Q: What does a learned potential, at 300 K with vibrations, on a structure that the potential relaxed and DFT didn't give for BaPd12B4 (Im-3)?
A: The vibrationally corrected equilibrium volume at 300 K (machine learning interatomic potential) is 14.56 Å^3/atom.